First-principles data

Mg7CdGe4O16 in P2/m (far pair) was studied in PBE0+SOC (remark: doubtful: it includes the strain energy of another functional's geometry), where its energy change ΔE on forming the pair from isolated defects equals 0.052 eV.

Within r2SCAN+SOC, Ba5SrZn6Ga2 in P1 (close pair) (remark: doubtful: it includes the strain energy of another functional's geometry) is found to have an energy change ΔE on forming the pair from isolated defects of -0.009 eV.

Within GFN1-xTB (tight binding), Ti₇AgC₈ in Fmmm (closely spaced dopants) is found to have an energy change ΔE on forming the pair from isolated defects of 0.452 eV.

Within DFT-HSE06, La₃Pd₃Ag₃Al₅Ga in P2 (well-separated dopants) (remark: doubtful: it includes the strain energy of another functional's geometry) is found to have an energy change ΔE on forming the pair from isolated defects of -0.013 eV.